## Sm$_3$GaO$_6$ (space group Cmc2$_1$), at a temperature of 300 K
DFT (r2SCAN) results
phonon thermal conductivity (κ$_{ph}$): 5.1 W m-1 K-1
isotope-pure lattice thermal conductivity (LTC): 5.2 W m-1 K-1
κ$_{lat}$ (grain size 100 nm): 3.1 W m-1 K-1
lattice heat diffusivity: 2.2 mm²/s
constant-volume heat capacity: 2.34 MJ/(m³ K)
heat-capacity-weighted phonon–phonon linewidth in per cent of frequency: 2.0

## KBa$_4$Np$_3$O$_{12}$ (space group R$\bar{3}$)
r2SCAN+U results
E$_{VBM}$ − E$_{VBM}$(opposite spin): 1.45 eV
onset of opposite-spin states above the bottom of the conduction band: 0.47 eV

## IrO3 (space group P6322)
DFT (r2SCAN) results
shear modulus: 119 GPa
E-modulus: 297 GPa
transverse contraction ratio: 0.25
crystallographic density D$_x$: 9.54 g/cm3
modulus of hydrostatic compression: 195 GPa
universal elastic anisotropy (A$_U$): 0.78

## (11$\bar{2}$0) PaTc$_3$B$_2$ surface (space group P6/mmm)
DFT (r2SCAN) results
surface energy σ: 2.0 J/m²

## HfRu$_2$Sb$_2$ (space group I4/mmm)
WC results
V/N: 20 A^3/atom

## RbMn$_4$O$_8$ (space group Cm)
DFT (r2SCAN) results
max. atomic moment: 3.14 Bohr magnetons
saturation magnetization: 0.08 T
FM stabilisation energy against the most favourable competing order: -22 meV per magnetic atom

## AlBiPt2Zr2 (space group I-42d)
DFT (r2SCAN) results
ordinary refractive index: 4.156
refractive index n$_c$ (E ∥ c): 4.177

## Ba$_2$Pt$_4$GaGe$_3$ (space group P$\bar{4}$m2)
DFT (r2SCAN) results
unscreened Drude plasma frequency ħω_p: 4.16 eV
lowest unscreened intraband plasma energy over electric-field directions: 3.16 eV
lowest plasmon energy ħω_pl: 12.53 eV
LSPR quality factor −ε′/ε″ (λ = 633 nm): 0.53
total solar absorptance of an opaque surface: 39 %
luminous transmittance of a 10 nm thick film: 34 %

## Fe$_2$Pd$_8$Zn (space group C2/m)
DFT (r2SCAN) results
Fe 3d partial density of states at the Fermi level per eV per Fe atom: 0.89
Pd 4d partial density of states at the Fermi level per eV per Pd atom: 0.30
Zn 3d partial density of states at the Fermi level per eV per Zn atom: 0.008

## In2GeS (space group I-42d), (102) surface
DFT (r2SCAN) results
surface energy σ: 0.6 J/m²

## InSbTe$_2$ (space group P4/mmm)
r2SCAN+rVV10 results
E$_f$: -0.2 eV/atom

## TaVIr$_2$Ge$_2$ (space group Pm)
hybrid DFT (HSE06) results
unit-cell parameter a: 8.306 Å
b: 4.161 Å
cell length c: 12.46 Å

## Ti4C2O (space group C2/m)
DFT (r2SCAN) results
interband ε$_2$ at 0.5 eV: 38
interband ε$_2$ at 0.75 eV: 29
interband ε$_2$ at 1 eV: 25
interband ε$_2$ at 1.25 eV: 28
interband ε$_2$ at 1.5 eV: 26
interband ε$_2$ at 2 eV: 18

## ZnCd$_3$Hg$_2$S$_6$ (space group P1)
hybrid DFT (HSE06) results
calculated VBM–CBM gap: 1.7 eV

## Ca5Cu2Ga (space group I4/mcm)
DFT (r2SCAN) results
shear modulus: 16.5 GPa
E-modulus: 42.6 GPa
transverse contraction ratio: 0.29
crystallographic density D$_x$: 3.01 g/cm3
modulus of hydrostatic compression: 33.9 GPa
universal elastic anisotropy (A$_U$): 0.27

## HgH$_2$F$_5$ (space group P1)
r2SCAN+rVV10 results
hull distance: 81 meV atom⁻¹
E$_{coh}$: 2.65 eV/atom
crystallographic density D$_x$: 5.29 g/cm3
spin-orbit-corrected formation energy per atom: -1.421 eV/atom

## cubic InP(100)/cubic ZnSe(100) junction, fit 2
hybrid DFT (HSE06) results
valence-band offset (InP minus ZnSe): 0.11 eV

## Hf2ZrC2 (space group R-3m)
DFT (r2SCAN) results
V/N: 15 A^3/atom

## MgMnRu$_2$C (space group P4/mmm)
DFT (r2SCAN) results
Mn 3d partial density of states at the Fermi level per eV per Mn atom: 0.44
Ru 4d partial density of states at the Fermi level per eV per Ru atom: 1.08
C 2p partial density of states at the Fermi level per eV per C atom: 0.10

## TiCr$_2$Ni$_9$ (space group P4/mmm)
DFT (r2SCAN) results
principal component of the electric field gradient at the titanium site: -0.06 ×10²¹ V/m²
Ti-site field-gradient asymmetry parameter: 0.00
magnitude of the Ti quadrupole coupling constant: 0.368 MHz
maximum titanium nuclear quadrupole resonance (NQR) frequency: 0.079 MHz
principal component of the electric field gradient at the chromium site: -0.06 ×10²¹ V/m²
Cr-site field-gradient asymmetry parameter: 0.00

## TaAlW2Mo2 (space group I4/mmm)
hybrid DFT (HSE06) results
calculated VBM–CBM gap: 0.0 eV

## CdInPSe (space group R3m), Se-site F (F$_\text{Se}$)
hybrid DFT (HSE06) results
(+/0) defect level above the top of the valence band: 1.35 eV
(+/0) defect level below the bottom of the conduction band: 0.01 eV

## MnIn$_2$CrO$_6$ (space group P1)
r2SCAN+U results
hull distance: 63 meV atom⁻¹
crystallographic density D$_x$: 6.41 g/cm3

## Cu$_2$GeTe$_3$ (space group Immm)
DFT-PBEsol results
density of states within about 0.2 eV of the Fermi energy: 0.474 states/eV per atom

## CaCuN (space group P4$_2$/mmc), N-site S (S$_\text{N}$)
r2SCAN with HSE06 band edges results
remark: further charges may be stable
(+/0) defect level above the top of the valence band: 1.37 eV
(+/0) defect level below the bottom of the conduction band: 0.01 eV

## Co$_2$PdNi (space group P3m1)
LAK results
remark: doubtful: it includes the strain energy of another functional's geometry
E$_f$: 0.1 eV/atom

## C$_{22}$H$_{22}$CuN$_8$O$_4$ (space group P$\bar{1}$)
hybrid DFT (HSE06) results
largest magnitude of the magnetisation integrated over one Cu-centred atomic sphere: 0.71 Bohr magnetons

## Cd3Mg2SeTe4 (space group I-4m2)
PET-OMat-S+D3(BJ) (machine-learned potential) results
E$_f$: -0.6 eV/atom

## Rh$_2$In$_3$ (space group P$\bar{3}$m1)
DFT (r2SCAN) results
Rh–In nearest-neighbor distance: 2.72 Å

## TlCdPuCl$_6$ (space group P$\bar{3}$1c)
r2SCAN+rVV10 shifted to the HSE06 gap results
static index of refraction (electronic only): 1.73
ion-clamped dielectric constant: 2.99
index of refraction at 589 nm: 1.75
long-wavelength Δn: 0.024
optical birefringence at 589 nm: 0.026
V-number: 44

## Zr2NbPt (space group Ama2)
DFT (r2SCAN) results
principal component of the electric field gradient at the niobium site: 10.9 ×10²¹ V/m²
Nb-site field-gradient asymmetry parameter: 0.15
magnitude of the Nb quadrupole coupling constant: 84.0 MHz
maximum niobium nuclear quadrupole resonance (NQR) frequency: 14.0 MHz

## LiPbBiF$_8$ (space group I$\bar{4}$)
DFT (r2SCAN) results
hull distance: 23 meV atom⁻¹
E$_{coh}$: 3.73 eV/atom
crystallographic density D$_x$: 6.39 g/cm3
spin-orbit-corrected formation energy per atom: -2.394 eV/atom